Calculations on ZrPd3 [Pm-3m, #221] with r²SCAN yield a unit-cell volume (Z = 1) of 64.00 Å³.

With r²SCAN, we obtain for YCuS2 [R3m, #160] a unit cell volume (hexagonal axes, 12 atoms) of 252.4 Å³.

With PET-OMAD-S (machine-learned potential), we obtain for MgTi2O4 [Fd-3m] a unit-cell volume of 598.8 Å³ and a number of formula units Z of 8.

Calculations on Sr2HgH6 [I4/mmm, #139] with GGA-PBEsol yield a unit cell volume (Z = 2) of 224.7 Å³.

Calculations on ScGa3Al2N6 [P-4m2, #115] with r²SCAN yield a unit cell volume of 138.8 Å³ and a number of formula units Z of 1.

With rVV10, we obtain for chalcopyrite zinc germanium phosphide [I-42d, #122] a volume of the unit cell (16 atoms) of 332.8 Å³.

Calculations on YIn3O3 [P6/mmm] with r²SCAN yield a volume of the conventional unit cell of 307.7 Å³ and a number of formula units Z of 2.

With r²SCAN, we obtain for EuAl2S4 [Fddd] a conventional cell volume (Z = 32) of 5139 Å³ and a volume per atom of 22.94 Å³.

With r²SCAN, we obtain for Cs2LiMoF6 [Fm-3m] a volume of the conventional unit cell (40 atoms) of 645.4 Å³.

Calculations on YFe11Si [P4/nmm, #129] with GGA-PBEsol yield a cell volume V of 319.5 Å³ and a number of atoms in the cell of 26.

With r²SCAN, we obtain for ThFe2P2 [I4/mmm] a unit-cell volume of 153.3 Å³, a number of atoms in the cell of 10 and a volume per atom of 15.33 Å³.

With HSE, we obtain for MgCdBe2S4 [P3m1] a unit cell volume of 151.0 Å³ and a number of formula units Z of 1.

With PET-MAD-S 1.6 (machine-learned potential), we obtain for Cu2HfS3 [P21/m, #11] a volume of the conventional unit cell of 228.6 Å³ and a number of atoms in the cell of 12.

With r²SCAN, we obtain for Y3PtZn2 [P-3m1, #164] a volume of the unit cell of 131.6 Å³, a number of atoms in the cell of 6 and a volume per atom of 21.94 Å³.

Calculations on Sr [Fm-3m] with vdW-DF-cx yield a cell volume (4 atoms) of 191.0 Å³.

Calculations on CaRhSn [Pnma] with r²SCAN yield a volume of the unit cell (Z = 4) of 263.8 Å³.

With r²SCAN, we obtain for Sc3AuC [Pm-3m, #221] a cell volume (5 atoms) of 89.40 Å³.

With r²SCAN, we obtain for Pd3Ag [Cmmm, #65] a unit-cell volume (8 atoms) of 123.5 Å³.

With GGA-PBEsol, we obtain for HfMoN2 [P-6, #174] a unit cell volume of 136.6 Å³, a number of formula units Z of 3 and a volume per atom of 11.38 Å³.

Calculations on Ba2PdCuP2 [P-6m2] with DFT-LDA yield a unit cell volume (6 atoms) of 135.4 Å³.

Calculations on ZnSiN2 [R3m] with PBE+D3 yield a unit cell volume (hexagonal axes, Z = 3) of 127.8 Å³ and a volume per atom of 10.65 Å³.

With LAK, we obtain for KScSe2 [P4/mbm, #127] a unit-cell volume of 235.2 Å³ and a number of atoms in the cell of 8.

Calculations on hexagonal gallium telluride [P63/mmc, #194] with r2SCAN+D4 yield a unit cell volume of 245.3 Å³ and a number of atoms in the cell of 8.

With r²SCAN, we obtain for PdHg [Pm-3m] a volume of the conventional unit cell of 35.02 Å³ and a number of formula units Z of 1.

With PET-OMAD-S (machine-learned potential), we obtain for Ga2AlBP4 [I-42m] a cell volume V of 282.4 Å³, a number of formula units Z of 2 and a volume per atom of 17.65 Å³.

Calculations on NbPtSi [Pnma] with r²SCAN yield a unit cell volume (Z = 4) of 182.3 Å³.

With PET-OMAD-S (machine-learned potential), we obtain for marcasite-type ruthenium diphosphide a unit cell volume of 85.71 Å³ and a number of atoms in the cell of 6.

With r²SCAN, we obtain for NaPtCd2 [Fm-3m, #225] a cell volume (16 atoms) of 298.1 Å³ and a volume per atom of 18.63 Å³.

With GGA-PBEsol, we obtain for CaTiN2 [P4/nmm, #129] a unit-cell volume of 105.9 Å³ and a number of atoms in the cell of 8.

With r2SCAN+U, we obtain for Cu2MgV2O8 [P-1, #2] a unit cell volume (13 atoms) of 155.9 Å³ and a volume per atom of 11.99 Å³.

With PET-OMAD-S (machine-learned potential), we obtain for GeHfO3 [Amm2, #38] a cell volume V (Z = 2) of 136.4 Å³.

With MACE-MPA-0 (machine-learned potential), we obtain for Hg7SSe6 [Imm2, #44] a unit cell volume (28 atoms) of 853.9 Å³.